With r2SCAN+rVV10, we obtain for monoclinic F<sub>48</sub>Ge<sub>3</sub>NiS<sub>8</sub> [C2/m, No. 12] a net spin moment of 0.00 Bohr magnetons per atom.
Calculations on a thin film exposing the (001) face of Co<sub>7</sub>Nb<sub>2</sub> (thickness of about 12 Å, with substitution of the outermost Co by Ni) with HSE06 yield a net spin moment of 1.07 Bohr magnetons per atom.
Calculations on V4O7 [P-1] with r2SCANh yield a net spin moment of 0.55 Bohr magnetons per atom.
With HSE06, we obtain for orthorhombic AsIn<sub>2</sub>P [Pmn2<sub>1</sub>, No. 31] a net spin moment of 0.00 Bohr magnetons per atom.
With r2SCAN+rVV10, we obtain for Au2UI8 [P-1] a net spin moment of 0.00 Bohr magnetons per atom.
With N12-SX, we obtain for NbMoSeTe3 [P3m1] (+3% biaxial strain in the (0001) plane, other dimensions held) a net spin moment of 0.09 Bohr magnetons per atom.
Calculations on tetragonal Au<sub>3</sub>GeSr [P4/nmm, No. 129] with r2SCAN yield a net spin moment of 0.00 Bohr magnetons per atom.
Calculations on hexagonal Al<sub>3</sub>Co<sub>2</sub>Nb<sub>3</sub> [P-62m, No. 189] (lattice parameters set to Nb<sub>3</sub>Co<sub>2</sub>In<sub>3</sub> values) with r2SCAN yield a net spin moment of 0.30 Bohr magnetons per atom.
With r2SCAN, we obtain for GaGe4V20S40 [I-4] a net spin moment of 0.08 Bohr magnetons per atom.
With HSE06, we obtain for monoclinic Ca<sub>2</sub>NiO<sub>6</sub>W [P2<sub>1</sub>/c, No. 14] a net spin moment of 0.20 Bohr magnetons per atom.
With r2SCAN, we obtain for monoclinic IrO<sub>5</sub>Ta [Cc, No. 9] a net spin moment of 0.00 Bohr magnetons per atom.
With LAK, we obtain for tetragonal Ga<sub>5</sub>Mn<sub>4</sub>Ni [P4/mmm, No. 123] (lattice parameters set to Mn<sub>4</sub>NiAl<sub>5</sub> values) a net spin moment of 1.25 Bohr magnetons per atom.
Calculations on monoclinic CoF<sub>6</sub>Sr [C2/m, No. 12] with r2SCAN+U yield a net spin moment of 0.00 Bohr magnetons per atom.
Calculations on rhombohedral AmK<sub>2</sub>O<sub>12</sub>Te<sub>3</sub> [R-3m, No. 166] with r2SCAN yield a net spin moment of 0.00 Bohr magnetons per atom.
With HISS, we obtain for rhombohedral FeLaO<sub>3</sub> a net spin moment of 1.00 Bohr magnetons per atom. In experiments on FeLaO3 (orthorhombic perovskite, Pnma), the saturation moment per atom is 0.0088 μB (single crystal, in a saturating field, weak ferromagnetic moment of canted antiferromagnet).
With r2SCAN, we obtain for rhombohedral CScTa [R-3m, No. 166] (remark: the magnetic order is undecided) a net spin moment of 0.10 Bohr magnetons per atom.
With r2SCAN, we obtain for ZnBeTe2 [I-42d] a net spin moment of 0.00 Bohr magnetons per atom.
Calculations on trigonal BaBi<sub>18</sub>N<sub>18</sub>Zr<sub>27</sub> [P3m1, No. 156] with r2SCAN yield a net spin moment of 0.00 Bohr magnetons per atom.
Calculations on trigonal BiO<sub>6</sub>RuSb [P-31c, No. 163] with r2SCAN yield a net spin moment of 0.00 Bohr magnetons per atom.
Calculations on monoclinic Al<sub>2</sub>RhSe<sub>5</sub> [P2<sub>1</sub>/m, No. 11] with r2SCAN+rVV10 yield a net spin moment of 0.00 Bohr magnetons per atom.
Calculations on tetragonal AlGaSb<sub>2</sub> [I-42d, No. 122] with r2SCAN yield a net spin moment of 0.00 Bohr magnetons per atom.
With r2SCAN+U, we obtain for monoclinic FeO<sub>6</sub>P<sub>2</sub>Tl<sub>2</sub> [C2/m, No. 12] a net spin moment of 0.00 Bohr magnetons per atom.
With TM, we obtain for monoclinic I<sub>3</sub>InMn [C2/m, No. 12] a net spin moment of 1.00 Bohr magnetons per atom.
With r2SCAN+rVV10, we obtain for monoclinic CaCl<sub>8</sub>IrNa<sub>2</sub> [P2/m, No. 10] a net spin moment of 0.00 Bohr magnetons per atom.
With LDA, we obtain for orthorhombic AsMnORh [Pmmn, No. 59] (parallel (FM) spin order) a net spin moment of 0.75 Bohr magnetons per atom.
Calculations on Ni3Te2Se4 [C2/m] with r2SCAN yield a net spin moment of 0.00 Bohr magnetons per atom.
Calculations on orthorhombic CoFeSiZn [Pmma, No. 51] ((2,2) superlattice) with r2SCAN yield a net spin moment of 0.58 Bohr magnetons per atom.
Calculations on monoclinic CdO<sub>3</sub>Si [P2<sub>1</sub>/c, No. 14] with r2SCAN+rVV10 yield a net spin moment of 0.00 Bohr magnetons per atom.
With r2SCAN+U, we obtain for monoclinic Ag<sub>2</sub>Ba<sub>2</sub>CuF<sub>14</sub>Zn [C2/c, No. 15] a net spin moment of 0.00 Bohr magnetons per atom.
With r2SCAN, we obtain for AcHfIrO6 [P312] a net spin moment of 0.00 Bohr magnetons per atom.
Calculations on tetragonal Fe<sub>4</sub>Ni<sub>8</sub>Y [I4/mmm, No. 139] with r2SCAN yield a net spin moment of 1.27 Bohr magnetons per atom.
With r2SCAN, we obtain for monoclinic Ag<sub>2</sub>Cr<sub>2</sub>S<sub>6</sub>Sn [C2/m, No. 12] a net spin moment of 0.00 Bohr magnetons per atom.